With r²SCAN, we obtain for Ca3RhP2 (space group Pnma) a mean Bader charge (Ca) of 1.37 e, a mean Bader charge (Rh) of -0.89 e and a mean Bader charge (P) of -1.61 e.
With r²SCAN, we obtain for sodium hafnium rhenium oxide (Na₂HfReO₆) (space group I4/m, #87) a states at Fermi level with spin-orbit coupling of 0.24 per eV per atom.
Calculations on yttrium manganese oxide (YMn₇O₁₂) (space group Im3̄, #204) with r²SCAN+U yield a colour CIELAB (L*) of 37, a colour CIELAB (a*) of -8, a colour CIELAB (b*) of -9 and a colour CIELAB (C*) of 12.
With r²SCAN, we obtain for Sr₄SbBiO (space group I4mm, #107) a lowest optical phonon at the zone centre (negative if imaginary) of 59.71 cm⁻¹, a mean electronic relative permittivity of 7.594 and a long-wavelength refractive index (mean over directions) of 2.756.
Calculations on potassium strontium rhodium hydride (KSrRhH₆) (space group F4̄3m, #216) ((110) biaxial strain, ε∥ = +3%, ε⊥ = 0) with HSE06 yield a computed smallest direct gap of 4.432 eV.
With SevenNet-0 (machine-learned potential), we obtain for zirconium titanium sulfide (ZrTi₃S₈) (space group R3̄m, #166) an elastic Debye temperature of 317.7 K.
With r²SCAN, we obtain for SrMgRu2O8 (space group P-3m1) a bulk over shear modulus of 3.30, a longitudinal sound speed of 4.66 km/s, a transverse sound speed of 2.16 km/s, a mean sound speed of 2.43 km/s, a Debye temperature of 289 K and a minimum lattice thermal conductivity of 0.79 W/(m K).
With r²SCAN, we obtain for lanthanum palladium germanide (La₃Pd₂Ge₄) (space group C2/m, #12) an elastic constant (C46) of 0.3 GPa.
Calculations on copper iron chromium sulfide (CuFe₃Cr₈S₁₆) (space group R3m, #160) with r²SCAN yield an energy of formation of -0.93 eV per atom.
With r²SCAN, we obtain for niobium copper arsenide (Nb₂CuAs) (space group P2₁/m, #11) a states at the Fermi level per eV per atom of its element (Nb 4d) of 0.53, a states at the Fermi level per eV per atom of its element (Cu 3d) of 0.079, a states at the Fermi level per eV per atom of its element (As 4s) of 0.006 and a states at the Fermi level per eV per atom of its element (As 4p) of 0.030.
Calculations on strontium palladium arsenide (SrPd₅As₂) (space group Immm, #71) with r²SCAN yield a mean Bader charge (Sr) of 1.44 e, a mean Bader charge (Pd) of -0.24 e and a mean Bader charge (As) of -0.13 e.
With r²SCAN shifted to the HSE06 gap, we obtain for rhombohedral dysprosium oxyfluoride a refractive index at 589 nm (across c) of 1.81 and a refractive index at 589 nm (along c) of 1.78.
Calculations on InGa₃NP₂As (space group Pmm2, #25) (-3% biaxial strain parallel to (001)) with r²SCAN yield a lowest optical phonon at the zone centre (negative if imaginary) of 74.63 cm⁻¹.
Calculations on Co₄NiGa₅ intermetallic (space group P4/mmm, #123) with r²SCAN yield a field gradient Vzz (Ni) of -0.62 ×10²¹ V/m², a field gradient's asymmetry (Ni) of 0.44, a quadrupole coupling size (Ni) of 2.44 MHz and a highest NQR line (Ni) of 1.26 MHz.
Calculations on a S vacancy defect in bismuth magnesium sulfide (Bi₂MgS₄) (space group C2/m, #12) (Wyckoff position 4i (0.17, 0, 0.68)) with HSE06 (remark: further charges may be stable) yield a transition level above valence band (+2/0) of 1.34 eV and a transition level below conduction band (+2/0) of 0.99 eV.
With r²SCAN+U, we obtain for manganese(III) carbonate (space group P1, #1) an elastic constant (C11) of 70.0 GPa, an elastic constant (C12) of 37.5 GPa, an elastic constant (C13) of 25.0 GPa, an elastic constant (C22) of 50.9 GPa, an elastic constant (C23) of 21.9 GPa and an elastic constant (C33) of 54.1 GPa.
With HSE06, we obtain for a H interstitial defect in yttrium oxytungstate (space group P2₁2₁2₁, #19) a transition level above valence band (+1/0) of 3.95 eV, a transition level below conduction band (+1/0) of 1.04 eV, a transition level above valence band (0/-1) of 4.72 eV and a transition level below conduction band (0/-1) of 0.27 eV.
Calculations on indium titanium tantalum oxide (InTiTaO₆) (space group P3̄1c, #163) with r²SCAN yield an electron density of states mass of 1.7 m_e, an effective density of conduction states at 300 K of 5.6e+19 per cm³, a distance to the next conduction band of 0.37 eV, a hole mass of 2.0 m_e, a hole density of states mass of 7.9 m_e and an effective density of valence states at 300 K of 5.6e+20 per cm³.
Calculations on the (010) surface of BaCuSi2P3 (space group P21/m) (ending in SiP over SiP, from the bulk band edges) with HSE06 yield a surface ionization energy of 5.41 eV.
Calculations on MnRh₃Zn₂ intermetallic (space group Cmmm, #65) with r²SCAN yield a net moment of 0.00 μB per atom.
Calculations on InAsO3 (space group R3m) with DD-PBE0 yield a computed band gap of 5.12 eV.
Calculations on holes in lithium triniobate (space group P2₁/c, #14) with r²SCAN+SOC (remark: The holes are so heavy that they may hop rather than move in bands, which the calculation assumes) yield a Seebeck coefficient at 600 K (doping 1e+18 per cm³) of 772 μV/K, a Seebeck coefficient at 600 K (doping 1e+19 per cm³) of 574 μV/K, a Seebeck coefficient at 600 K (doping 1e+20 per cm³) of 376 μV/K and a Seebeck coefficient at 600 K (doping 1e+21 per cm³) of 182 μV/K.
With r²SCAN, we obtain for Al on Hf's site next to Ta on Hf's site in HfZrO4 (space group Pc) (an ordered alloy) (remark: the host may rearrange around Al_Hf–Ta_Hf(+2); the host may rearrange around Al_Hf(+1)) a binding energy (positive if they attract) (Al_Hf(+1) + Ta_Hf(+1) → Al_Hf–Ta_Hf(+2)) of 0.13 eV.
With r²SCAN, we obtain for ZrAgZn intermetallic (space group P4/nmm, #129) a density of 8.19 g/cm³, an energy above competing phases of 110 meV/atom, a cohesive energy of 3.45 eV/atom and a states at Fermi level of 0.76 per eV per atom.